CdBeS2 (space group Pmc21) by r2SCAN → static relative permittivity 8.8
YAlO3 (space group Imma) by r2SCAN → static relative permittivity 22.3; vs observed: YAlO3 (orthorhombic, Pnma): static permittivity = 16 (at 1 MHz)
Cu3TaS2Te2 (space group Cmm2), at 6 GPa by r2SCAN → static relative permittivity 8.8
CaBr2·6H2O (space group P321) by r²SCAN and r²SCAN+rVV10 → static relative permittivity 6.8
In2Al3PAs4 (space group I-4m2) by PBEsol (remark: doubtful) → static relative permittivity 13.4
Li2TeS3 (space group P21/c) by r2SCAN → static relative permittivity 15.5
rock-salt KI by r²SCAN+D3 → static relative permittivity 4.8; vs observed: static permittivity = 4.94 (at 1 MHz)
Li2Ga2STe3 (space group C2) by r2SCAN → static relative permittivity 9.0
AgTaWO6 (space group R3) by r2SCAN → static relative permittivity 59.2
GeP2Se6 (space group R3) by r²SCAN and r²SCAN+rVV10 → static relative permittivity 14.5
SrSn3S4 (space group Pm) by r²SCAN and r²SCAN+rVV10 → static relative permittivity 29.9
CaAcGaO4 (space group I4mm) by PBEsol → static relative permittivity 42.9
SrCaNF (space group R3m) by r2SCAN → static relative permittivity 18.7
orthorhombic Sc2Mo3O12 by r2SCAN → static relative permittivity 8.9
Ag3BO3 (space group R-3c) by r2SCAN → static relative permittivity 10.7
CsGaS2-mC16 by r²SCAN and r²SCAN+rVV10 → static relative permittivity 7.2